1. ErPd2Si2 (I4/mmm, No. 139): r2SCAN hull distance 0.0 meV per atom, total DOS at the Fermi energy 0.42 per eV per atom, γ_band 4.95 mJ/(mol K²), density 8.67 g/cm3
2. Au2Sn (I4/mmm, No. 139): r2SCAN hull distance 46 meV per atom, energy of cohesion 3.41 eV atom⁻¹, total DOS at the Fermi energy 0.29 per eV per atom, γ_band 2.07 mJ/(mol K²), density 14.11 g/cm3, DFT+SOC formation energy -0.034 eV atom⁻¹
3. Rb3Ac2PaTe6 (C2/m, No. 12): r²SCAN+rVV10 hull distance 26 meV per atom, energy of cohesion 4.20 eV atom⁻¹, total DOS at the Fermi energy 0.47 per eV per atom, γ_band 13.2 mJ/(mol K²), density 5.70 g/cm3, DFT+SOC formation energy -1.521 eV atom⁻¹
4. Hf3Au2 (I4/mmm, No. 139): r2SCAN hull distance 103 meV per atom, energy of cohesion 5.59 eV atom⁻¹, total DOS at the Fermi energy 1.11 per eV per atom, γ_band 13.05 mJ/(mol K²), density 15.43 g/cm3, DFT+SOC formation energy -0.427 eV atom⁻¹
5. Hf4Ta2Ga3C3 (C2/c, No. 15): r2SCAN hull distance 0.0 meV per atom, energy of cohesion 6.85 eV atom⁻¹, total DOS at the Fermi energy 0.29 per eV per atom, γ_band 8.2 mJ/(mol K²), density 11.88 g/cm3, DFT+SOC formation energy -0.796 eV atom⁻¹
6. TlCr2Cl6 (P2_1/m, No. 11): r²SCAN+U+rVV10 hull distance 54 meV per atom, total DOS at the Fermi energy 0.29 per eV per atom, γ_band 6.21 mJ/(mol K²), density 3.62 g/cm3, DFT+SOC formation energy -1.287 eV atom⁻¹
7. La8Ir4Pt (C2/m, No. 12): r2SCAN hull distance 10 meV per atom, energy of cohesion 5.84 eV atom⁻¹, total DOS at the Fermi energy 0.76 per eV per atom, γ_band 23.3 mJ/(mol K²), density 8.47 g/cm3, DFT+SOC formation energy -0.755 eV atom⁻¹
8. CoNb3S6 (P6_322, No. 182): r2SCAN hull distance 0.0 meV per atom, energy of cohesion 5.38 eV atom⁻¹, total DOS at the Fermi energy 0.37 per eV per atom, γ_band 8.7 mJ/(mol K²), density 5.04 g/cm3 [lab value: density = 5.14 g/cm³ (X-ray)]
9. Co2CuGa3 (P4/mmm): r2SCAN hull distance 58 meV per atom, energy of cohesion 3.76 eV atom⁻¹, total DOS at the Fermi energy 0.30 per eV per atom, γ_band 4.32 mJ/(mol K²), density 8.90 g/cm3
10. MgAg6In (P4/mmm, No. 123): r2SCAN hull distance 4 meV per atom, energy of cohesion 2.75 eV atom⁻¹, total DOS at the Fermi energy 0.26 per eV per atom, γ_band 4.88 mJ/(mol K²), density 9.12 g/cm3
11. NiIrCu2 (P4mm): r2SCAN hull distance 83 meV per atom, energy of cohesion 4.82 eV atom⁻¹, total DOS at the Fermi energy 0.52 per eV per atom, γ_band 4.88 mJ/(mol K²), density 12.99 g/cm3, DFT+SOC formation energy 0.066 eV atom⁻¹
12. CoNiRh14 (Amm2, No. 38): r2SCAN hull distance 37 meV per atom, energy of cohesion 5.31 eV atom⁻¹, total DOS at the Fermi energy 1.23 per eV per atom, γ_band 46.4 mJ/(mol K²), density 12 g/cm3
13. SrPd4Au2 (I4/mmm, No. 139): r2SCAN hull distance 77 meV per atom, energy of cohesion 3.94 eV atom⁻¹, total DOS at the Fermi energy 0.32 per eV per atom, γ_band 5.25 mJ/(mol K²), density 11.74 g/cm3, DFT+SOC formation energy -0.374 eV atom⁻¹
14. ScZr3Nb (P-1, No. 2): r2SCAN hull distance 89 meV per atom, energy of cohesion 5.43 eV atom⁻¹, total DOS at the Fermi energy 0.93 per eV per atom, γ_band 10.95 mJ/(mol K²), density 6.11 g/cm3
15. Sc3Rh2Au (P4/mmm, No. 123): r2SCAN hull distance 20 meV per atom, energy of cohesion 5.38 eV atom⁻¹, total DOS at the Fermi energy 0.44 per eV per atom, γ_band 6.24 mJ/(mol K²), density 8.50 g/cm3, DFT+SOC formation energy -0.991 eV atom⁻¹
16. SmPdSb2 (P4/nmm): r2SCAN (remark: 4f levels left out) hull distance 37 meV per atom, total DOS at the Fermi energy 0.59 per eV per atom, γ_band 5.52 mJ/(mol K²), density 8.57 g/cm3, DFT+SOC formation energy -0.917 eV atom⁻¹
17. Y3SbAs2 (P-3m1, No. 164): r²SCAN+rVV10 hull distance 18 meV per atom, energy of cohesion 5.33 eV atom⁻¹, total DOS at the Fermi energy 0.11 per eV per atom, γ_band 1.62 mJ/(mol K²), density 5.72 g/cm3, DFT+SOC formation energy -1.673 eV atom⁻¹
18. V5WMo6 (Immm, No. 71): r2SCAN hull distance 3 meV per atom, energy of cohesion 5.55 eV atom⁻¹, total DOS at the Fermi energy 0.53 per eV per atom, γ_band 15.0 mJ/(mol K²), density 9.64 g/cm3, DFT+SOC formation energy -0.125 eV atom⁻¹
19. V2Co3Rh3 (Pmmm, No. 47): r2SCAN hull distance 38 meV per atom, energy of cohesion 5.21 eV atom⁻¹, total DOS at the Fermi energy 0.63 per eV per atom, γ_band 11.92 mJ/(mol K²), density 9.77 g/cm3
20. SrRu2IrGa4 (R-3m, No. 166): r2SCAN hull distance 109 meV per atom, energy of cohesion 4.49 eV atom⁻¹, total DOS at the Fermi energy 0.48 per eV per atom, γ_band 9.12 mJ/(mol K²), density 8.87 g/cm3, DFT+SOC formation energy -0.378 eV atom⁻¹
21. Ac2H5 (I4_1/amd, No. 141): r2SCAN hull distance 1 meV per atom, energy of cohesion 3.36 eV atom⁻¹, total DOS at the Fermi energy 0.13 per eV per atom, γ_band 2.17 mJ/(mol K²), density 7.56 g/cm3, DFT+SOC formation energy -0.681 eV atom⁻¹
22. La10Si8N3 (P-62m, No. 189): r2SCAN hull distance 0.0 meV per atom, energy of cohesion 5.37 eV atom⁻¹, total DOS at the Fermi energy 0.28 per eV per atom, γ_band 14.1 mJ/(mol K²), density 5.47 g/cm3
23. HfZr4Ag (P4/mmm, No. 123): r2SCAN hull distance 61 meV per atom, energy of cohesion 5.34 eV atom⁻¹, total DOS at the Fermi energy 1.12 per eV per atom, γ_band 15.84 mJ/(mol K²), density 8.18 g/cm3, DFT+SOC formation energy -0.005 eV atom⁻¹
24. Ti4SnPN2 (P-6m2, No. 187): r2SCAN hull distance 86 meV per atom, energy of cohesion 5.74 eV atom⁻¹, total DOS at the Fermi energy 0.53 per eV per atom, γ_band 9.92 mJ/(mol K²), density 5.78 g/cm3, DFT+SOC formation energy -1.367 eV atom⁻¹